Crystal	Space group	Theory	Remark	Magnetic moment [μB/formula unit]
trigonal Br$_{6}$Li$_{2}$Ru	P$\bar{3}$1m	HSE06+D3(BJ)	other calculations of this phase find no net moment	2.00
monoclinic AgInMnTe$_{3}$	Cm	r²SCAN	-	0.00